Computed values

Sc4HfTiIn6 (I4/mmm, No. 139), biaxially strained by +0.75% in the (001) plane; PET-OMat-S (machine-learned potential); lowest zone-center optical phonon frequency (negative if imaginary): 62.61 cm-1
ZrSnO4 (I-4m2); PBEsol; lowest zone-center optical phonon frequency (negative if imaginary): 138.7 cm-1; orientation-averaged phonon thermal conductivity at 300 K: 16.76 W/(m·K); 300 K lattice thermal conductivity (LTC) transverse to the c axis: 20.14 W/(m·K); mean κ_lat of the monoisotopic crystal at T = 300 K: 17.02 W/(m·K)
WPtAg (P4/nmm, No. 129), biaxially strained by +1.2% in the (001) plane; EAM (force field); lowest zone-center optical phonon frequency (negative if imaginary): 47.84 cm-1
MgZr2Zn (P4/mmm, No. 123); PET-MAD-S 1.6 (machine-learned potential); lowest zone-center optical phonon frequency (negative if imaginary): 108.8 cm-1
BaRh3Ni2 (P6/mmm, No. 191); PBEsol; lowest zone-center optical phonon frequency (negative if imaginary): 84.97 cm-1
hexagonal MoTe2; rVV10; lowest zone-center optical phonon frequency (negative if imaginary): 23.42 cm-1
In4GaP3As2 (R3m, No. 160), [11-20] axis strained uniaxially by -1.5%; MACE-MPA-0 (machine-learned potential); lowest zone-center optical phonon frequency (negative if imaginary): 33.11 cm-1
Pt2Co5NiGe4 (Fmm2, No. 42); SevenNet-0 (machine-learned potential); lowest zone-center optical phonon frequency (negative if imaginary): 38.22 cm-1
α-B, [11-20] axis strained uniaxially by +2.25%; PBEsol; lowest zone-center optical phonon frequency (negative if imaginary): 487.6 cm-1; average high-frequency dielectric constant: 9.507; static refractive index n(0) averaged over directions: 3.083 [experimental value: unstrained B (beta-rhombohedral, R-3m): electronic permittivity 8.4 (polycrystal, short-wavelength side of the 21 um absorption band); unstrained B (β-rhombohedral, R-3m): refractive index 3.3 (at 500 nm)]
HfInSn (Cmcm); r2SCAN; lowest zone-center optical phonon frequency (negative if imaginary): 61.95 cm-1
YVO4 (I41/amd); PBEsol; lowest zone-center optical phonon frequency (negative if imaginary): 88.92 cm-1
FeCuP (P4/nmm, No. 129); HSE06; lowest zone-center optical phonon frequency (negative if imaginary): 76.42 cm-1
Si2N2O (Cmc21), +3.38% shear strain between [001] and [100]; r2SCAN; lowest zone-center optical phonon frequency (negative if imaginary): 184.6 cm-1; average high-frequency dielectric constant: 3.196; static refractive index n(0) averaged over directions: 1.788 [experimental value: unstrained Si2N2O (sinoite, Cmc21): refractive index 1.855 (at 589 nm, greatest principal value)]
SrTa2S5O (Cm, No. 8), uniaxial [001] strain of +2%, laterally clamped; PBEsol; lowest zone-center optical phonon frequency (negative if imaginary): -40.46 cm-1
KLiO (Cmce, No. 64); r2SCAN; lowest zone-center optical phonon frequency (negative if imaginary): 23.58 cm-1; average high-frequency dielectric constant: 2.836; static refractive index n(0) averaged over directions: 1.684
In4N3As (P3m1); r2SCAN; lowest zone-center optical phonon frequency (negative if imaginary): 36.56 cm-1
L12 TiPt3 (Pm-3m, No. 221), under 4 GPa pressure; HISS+SOC; lowest zone-center optical phonon frequency (negative if imaginary): 112.6 cm-1
orthorhombic V2O5 (Pmmn, No. 59), uniaxial [010] strain of +4.5%, laterally clamped; PBE0 (remark: doubtful: it relaxed to a cell whose proportions differ from the given one's by over 8%); lowest zone-center optical phonon frequency (negative if imaginary): 64.50 cm-1
IrNi5 (Cmmm, No. 65), biaxially strained by -2.25% in the (010) plane; SevenNet-l3i5 (machine-learned potential); lowest zone-center optical phonon frequency (negative if imaginary): 130.3 cm-1
Ge3Si2C (P3m1); r2SCAN; lowest zone-center optical phonon frequency (negative if imaginary): 76.69 cm-1
double perovskite MgLa2GeO6, [11-20] axis strained uniaxially by +2%; r2SCAN; lowest zone-center optical phonon frequency (negative if imaginary): 39.83 cm-1; average high-frequency dielectric constant: 4.383; static refractive index n(0) averaged over directions: 2.094
Rh3CoGa2 (P2/m, No. 10); SevenNet-l3i5 (machine-learned potential); lowest zone-center optical phonon frequency (negative if imaginary): 66.27 cm-1
Ba2CaSnTe4 (P2/m); PET-OMat-S (machine-learned potential); lowest zone-center optical phonon frequency (negative if imaginary): 39.02 cm-1
NaLiSc2Te4 (I-4, No. 82); HSE06; lowest zone-center optical phonon frequency (negative if imaginary): 40.80 cm-1